intermetallic V6Ga7 (Cm) by r2SCAN meta-GGA => states at the Fermi level per eV per atom of its element (V 3d) 0.84, states at the Fermi level per eV per atom of its element (Ga 4s) 0.028, states at the Fermi level per eV per atom of its element (Ga 4p) 0.14
TlTiO(PO4) (Pna21) by r²SCAN with spin–orbit coupling => valence spin splitting 0.00 meV, conduction spin splitting 0.00 meV
BiSeCl (Pnma) by r²SCAN+rVV10 => isochoric specific heat at 298 K 0.224 J/(g K)
Sr2MnO3F (P4/nmm) by r²SCAN+U => bulk over shear modulus 1.94, longitudinal sound speed 6.19 km/s, transverse sound speed 3.42 km/s, mean sound speed 3.81 km/s, Debye temperature 474 K, minimum lattice thermal conductivity 1.3 W/(m K)